{"compound": "orthorhombic Cl3 Lu1", "space_group": "Pmmn, #59", "method": "HSE06+BSE", "remark": "doubtful", "binding energy Eb of the lowest-energy direct exciton [eV]": 1.204, "optical gap (lowest bright exciton) [eV]": 4.332, "strong-absorption onset (α = 10 μm⁻¹) [eV]": 4.174, "power reflection coefficient at 589 nm [%]": 9.824, "real part of the complex refractive index at 589 nm": 1.913}
{"compound": "thortveitite-type Y2Si2O7", "experiment": "Y2Si2O7 (phase not stated): refractive index 1.744 (at 589 nm, greatest principal value)", "method": "HSE06+BSE", "binding energy Eb of the lowest-energy direct exciton [eV]": 0.802, "BSE refractive index at 589 nm": 1.764}